Calculated properties

amorphous Si50H40N10 at 1.798 g/cm³ by r2SCAN+rVV10 (remark: a learned potential made the glass; the alloy has partly unmixed) => p 0.5 GPa
a-SiB₂.₃₆₄C₄.₉₀₉N₀.₈₁₈ (density 2.165 g/cm³) by r2SCAN+rVV10 (remark: a learned potential made the glass) => p -2.5 GPa
amorphous B60N40 at 2.518 g/cm³ by r2SCAN+rVV10 (remark: a learned potential made the glass) => p 2.2 GPa
amorphous C76H13Si11 at 2.675 g/cm³ by r2SCAN+rVV10 (remark: a learned potential made the glass) => p 9.2 GPa
an amorphous solid of 12.5% H, 87.5% Si by atoms, at 2.4 g/cm³ by r2SCAN+rVV10 (remark: a learned potential made the glass) => p 5.3 GPa